DFT results

According to DFT (r2SCAN), Ni₂RhPdSi₂ [P4mm] has a Ni 3d projected DOS at the Fermi level (states/eV per Ni atom) of 0.42, a Rh 4d projected DOS at the Fermi level (states/eV per Rh atom) of 0.42, a Pd 4d projected DOS at the Fermi level (states/eV per Pd atom) of 0.10 and a Si 3p projected DOS at the Fermi level (states/eV per Si atom) of 0.18.
At the DFT (r2SCAN) level, α-manganese arsenide [P6₃/mmc] shows a Mn 3d projected DOS at the Fermi level (states/eV per Mn atom) of 0.42, an As 4s projected DOS at the Fermi level (states/eV per As atom) of 0.022 and an As 4p projected DOS at the Fermi level (states/eV per As atom) of 0.29.
At the DFT (r2SCAN) level, HfZrTiNi₄As₄ [Pm] shows a Hf 5d projected DOS at the Fermi level (states/eV per Hf atom) of 0.27, a Zr 4d projected DOS at the Fermi level (states/eV per Zr atom) of 0.30, a Ti 3d projected DOS at the Fermi level (states/eV per Ti atom) of 0.63, a Ni 3d projected DOS at the Fermi level (states/eV per Ni atom) of 0.22, an As 4s projected DOS at the Fermi level (states/eV per As atom) of 0.007 and an As 4p projected DOS at the Fermi level (states/eV per As atom) of 0.078.
According to DFT (r2SCAN), Cu2NiCr3Se8 [R-3m] has a Cu 3d projected DOS at the Fermi level (states/eV per Cu atom) of 0.26, a Ni 3d projected DOS at the Fermi level (states/eV per Ni atom) of 0.35, a Cr 3d projected DOS at the Fermi level (states/eV per Cr atom) of 0.16 and a Se 4p projected DOS at the Fermi level (states/eV per Se atom) of 0.34.
According to DFT (r2SCAN), YNi₅P₂ [Immm] has an Y 4d projected DOS at the Fermi level (states/eV per Y atom) of 0.44, a Ni 3d projected DOS at the Fermi level (states/eV per Ni atom) of 0.82 and a P 3p projected DOS at the Fermi level (states/eV per P atom) of 0.41.
According to DFT (r2SCAN), La₂Rh₄BiSb₃ [P-4m2] has a Sb 5p projected DOS at the Fermi level (states/eV per Sb atom) of 0.36.
According to DFT (r2SCAN), HfZr [Pmma] has a Hf 5d projected DOS at the Fermi level (states/eV per Hf atom) of 0.57 and a Zr 4d projected DOS at the Fermi level (states/eV per Zr atom) of 0.60.
At the DFT (r2SCAN) level, Ti₃PtN [Imma] shows a Ti 3d projected DOS at the Fermi level (states/eV per Ti atom) of 0.78, a Pt 5d projected DOS at the Fermi level (states/eV per Pt atom) of 0.22 and a N 2p projected DOS at the Fermi level (states/eV per N atom) of 0.032.